Computed values

We ran HSE06 + spin-orbit coupling on holes in Ba2InTaO6 in Fm-3m and found that its Seebeck coefficient α for a doping density of 1e+18/cm³ at 300 K is 750 μV K⁻¹, its Seebeck coefficient α for a doping density of 1e+19/cm³ at 300 K is 552 μV K⁻¹, its Seebeck coefficient α for a doping density of 1e+20/cm³ at 300 K is 355 μV K⁻¹ and its Seebeck coefficient α for a doping density of 1e+21/cm³ at 300 K is 172 μV K⁻¹.
When electrons in L12 ZrPt3 in Pm-3m is calculated with r²SCAN + spin-orbit coupling (remark: The undoped crystal's own electrons and holes change the coefficient by 10 μV/K or more up to 10²¹ per cm³ at 300 K, up to 10²¹ at 600 K and up to 10²¹ at 900 K, and the second set's often at heavier doping and lower temperature too. Those values hang on the overlap, and on giving electrons and holes the same relaxation time. HSE06 gives these bands no gap), the Seebeck coefficient α for a doping density of 1e+18/cm³ at 300 K is -13 μV K⁻¹, the Seebeck coefficient α for a doping density of 1e+19/cm³ at 300 K is -13 μV K⁻¹, the Seebeck coefficient α for a doping density of 1e+20/cm³ at 300 K is -17 μV K⁻¹ and the Seebeck coefficient α for a doping density of 1e+21/cm³ at 300 K is -19 μV K⁻¹.
We ran r²SCAN + spin-orbit coupling on electrons in NbAgTeO₆ in No. 163 (remark: The undoped crystal's own electrons and holes change the coefficient by 10 μV/K or more up to 10¹⁹ per cm³ at 900 K, and the second set's often at heavier doping and lower temperature too. Those values hang on the gap, and on giving electrons and holes the same relaxation time. r2SCAN usually makes a gap too narrow. HSE06 gives these bands a gap of 1.99 eV) and found that its Seebeck coefficient α for a doping density of 1e+18/cm³ at 300 K is -512 μV K⁻¹, its Seebeck coefficient α for a doping density of 1e+19/cm³ at 300 K is -318 μV K⁻¹, its Seebeck coefficient α for a doping density of 1e+20/cm³ at 300 K is -148 μV K⁻¹ and its Seebeck coefficient α for a doping density of 1e+21/cm³ at 300 K is -30 μV K⁻¹.
We ran HSE06 + spin-orbit coupling on electrons in AuK₅As₂ in No. 194 and found that its Seebeck coefficient α for a doping density of 1e+18/cm³ at 300 K is -325 μV K⁻¹ and its Seebeck coefficient α for a doping density of 1e+19/cm³ at 300 K is -143 μV K⁻¹.
When electrons in alpha-quartz GeO₂ is calculated with r²SCAN + spin-orbit coupling, the Seebeck coefficient α for a doping density of 1e+18/cm³ at 300 K is -381 μV K⁻¹, the Seebeck coefficient α for a doping density of 1e+19/cm³ at 300 K is -192 μV K⁻¹ and the Seebeck coefficient α for a doping density of 1e+20/cm³ at 300 K is -58 μV K⁻¹.
We ran r²SCAN + spin-orbit coupling on holes in Zr₄CaO₉ in No. 12 and found that its Seebeck coefficient α for a doping density of 1e+18/cm³ at 300 K is 587 μV K⁻¹, its Seebeck coefficient α for a doping density of 1e+19/cm³ at 300 K is 389 μV K⁻¹, its Seebeck coefficient α for a doping density of 1e+20/cm³ at 300 K is 200 μV K⁻¹ and its Seebeck coefficient α for a doping density of 1e+21/cm³ at 300 K is 95 μV K⁻¹.
We ran HSE06 + spin-orbit coupling on electrons in Mo₂Zn₃O₉ in No. 11 (remark: The electrons are so heavy that they may hop rather than move in bands, which the calculation assumes) and found that its Seebeck coefficient α for a doping density of 1e+18/cm³ at 300 K is -683 μV K⁻¹, its Seebeck coefficient α for a doping density of 1e+19/cm³ at 300 K is -484 μV K⁻¹, its Seebeck coefficient α for a doping density of 1e+20/cm³ at 300 K is -290 μV K⁻¹ and its Seebeck coefficient α for a doping density of 1e+21/cm³ at 300 K is -116 μV K⁻¹.
We ran HSE06 + spin-orbit coupling on holes in tetragonal BiOI and found that its Seebeck coefficient α for a doping density of 1e+18/cm³ at 300 K is 675 μV K⁻¹, its Seebeck coefficient α for a doping density of 1e+19/cm³ at 300 K is 477 μV K⁻¹, its Seebeck coefficient α for a doping density of 1e+20/cm³ at 300 K is 284 μV K⁻¹ and its Seebeck coefficient α for a doping density of 1e+21/cm³ at 300 K is 119 μV K⁻¹.
We ran HSE06 + spin-orbit coupling on electrons in MoO₃ in No. 129 and found that its Seebeck coefficient α for a doping density of 1e+18/cm³ at 300 K is -496 μV K⁻¹, its Seebeck coefficient α for a doping density of 1e+19/cm³ at 300 K is -297 μV K⁻¹, its Seebeck coefficient α for a doping density of 1e+20/cm³ at 300 K is -106 μV K⁻¹ and its Seebeck coefficient α for a doping density of 1e+21/cm³ at 300 K is -13 μV K⁻¹.
We ran r²SCAN + spin-orbit coupling on holes in ThGeSe in No. 139 (remark: The undoped crystal's own electrons and holes change the coefficient by 10 μV/K or more up to 10²¹ per cm³ at 300 K, up to 10²¹ at 600 K and up to 10²¹ at 900 K, and the second set's often at heavier doping and lower temperature too. Those values hang on the overlap, and on giving electrons and holes the same relaxation time. r2SCAN can close a real gap) and found that its Seebeck coefficient α for a doping density of 1e+18/cm³ at 300 K is 46 μV K⁻¹, its Seebeck coefficient α for a doping density of 1e+19/cm³ at 300 K is 46 μV K⁻¹ and its Seebeck coefficient α for a doping density of 1e+20/cm³ at 300 K is 44 μV K⁻¹.
We ran r²SCAN + spin-orbit coupling on holes in TaCu₃TeSe₂S in No. 8 and found that its Seebeck coefficient α for a doping density of 1e+18/cm³ at 300 K is 427 μV K⁻¹, its Seebeck coefficient α for a doping density of 1e+19/cm³ at 300 K is 237 μV K⁻¹, its Seebeck coefficient α for a doping density of 1e+20/cm³ at 300 K is 102 μV K⁻¹ and its Seebeck coefficient α for a doping density of 1e+21/cm³ at 300 K is 57 μV K⁻¹.
When electrons in Ga₅CuS₈ in No. 111 is calculated with HSE06 + spin-orbit coupling, the Seebeck coefficient α for a doping density of 1e+18/cm³ at 300 K is -310 μV K⁻¹, the Seebeck coefficient α for a doping density of 1e+19/cm³ at 300 K is -134 μV K⁻¹ and the Seebeck coefficient α for a doping density of 1e+20/cm³ at 300 K is -56 μV K⁻¹.